Simulation summary

1. BiRuSe [P2_1/c, no. 14]: r2SCAN meta-GGA bulk/shear modulus ratio 1.58, vl 4.62 km s⁻¹, shear-wave speed cs 2.71 km s⁻¹, Debye velocity 3.00 km s⁻¹, TD 323 K, minimum lattice thermal conductivity κ_min 0.73 W/(m·K)
2. Ca3BCNCl2 [Pnma, no. 62]: r2SCAN meta-GGA bulk/shear modulus ratio 2.25, vl 6.09 km s⁻¹, shear-wave speed cs 3.22 km s⁻¹, Debye velocity 3.59 km s⁻¹, TD 404 K, minimum lattice thermal conductivity κ_min 0.99 W/(m·K)
3. holmium trihydride [P-3c1, no. 165]: r2SCAN meta-GGA bulk/shear modulus ratio 1.42, vl 4.73 km s⁻¹, shear-wave speed cs 2.85 km s⁻¹, Debye velocity 3.15 km s⁻¹, TD 447 K, minimum lattice thermal conductivity κ_min 1.3 W/(m·K)
4. GeS [P4/m]: r2SCAN+rVV10 bulk/shear modulus ratio 1.96, vl 2.90 km s⁻¹, shear-wave speed cs 1.60 km s⁻¹, Debye velocity 1.78 km s⁻¹, TD 181 K, minimum lattice thermal conductivity κ_min 0.40 W/(m·K)